Task: estimate the PBEsol+D3(BJ) result for CdHgSe<sub>2</sub> (P4/mmm).
Answer: cell volume V 87.36 Å³ and number of formula units Z 1